Computed values

tetragonal Ga1 In1 Na2 S4 in I-4, tetragonal by SevenNet-0 (machine-learned potential) (remark: doubtful: it relaxed to a cell whose proportions differ from the given one's by over 8%) -> unit cell volume (16 atoms) 407.3 Å³, volume per atom 25.46 Å³
rhombohedral As1 Sb1 Sc1 Y1 in R3m, rhombohedral by GGA-PBEsol -> unit cell volume (hexagonal axes, 12 atoms) 288.1 Å³, volume per atom 24.01 Å³